AgP2O6 in P21/c; DFT (r2SCAN); net magnetic moment 1.00 μB per formula unit